Computed values

According to HSE06, Ca2CeTaN4 (P2/m) has a magnitude of the largest Ce magnetic moment within atomic spheres of 0.57 Bohr magnetons.

At the r²SCAN level, intermetallic Li2Ir (P6_3/mmc, hexagonal) shows an enthalpy of formation of -0.2 eV/atom.

At the r²SCAN level, intermetallic Ta5W (Cmmm, orthorhombic) shows a reflectance at 450 nm of 45 %, a reflectance at 550 nm of 44 %, a reflectance at 633 nm of 47 % and a reflectance at 650 nm of 49 %.

At the r2SCAN+U shifted to the HSE06 gap level, Li3TiV3O8 (lithium titanium vanadium oxide) (C2/m, monoclinic) shows a calculated offset of the absorption onset above the band gap of 0.60 eV, an optical absorption edge at 10 μm⁻¹ (direct transitions only) of 2.91 eV, a direct contribution to the absorption coefficient at 589 nm of 0.00 per μm and an ideal solar cell efficiency η (thickness L = 0.5 μm, direct absorption) of 4.9 %.

According to HSE06+SOC, holes in RbZn2(BO3)Cl2 (R32, rhombohedral) has a peak relaxation-time-normalized power factor at 300 K of 12 ×10¹⁰ W/(m K² s), a peak relaxation-time-normalized power factor at 600 K of 19 ×10¹⁰ W/(m K² s) and a peak relaxation-time-normalized power factor at 900 K of 21 ×10¹⁰ W/(m K² s).

According to rev-vdW-DF2, PbF4 (lead fluoride) (I4/mmm, tetragonal) (+0.5% biaxial strain in the (001) plane) has a strain energy of 0.436 meV/atom and a ⟨σ_∥⟩ (tension positive) of 1.048 GPa.

At the r2SCAN+rVV10 level, C22H28N2O4 (P-1) shows a G-modulus of 6.3 GPa, a tensile modulus of 16.5 GPa, a negative ratio of transverse to axial strain of 0.30, a crystal density of 1.36 g/cm³, a hydrostatic bulk modulus of 12.9 GPa and a universal elastic anisotropy (A_U) of 7.5.

At the HSE06 level, CsLiWO4 (cesium lithium tungsten oxide) (I-4, tetragonal) shows a mean atomic volume of 21 Å³/atom.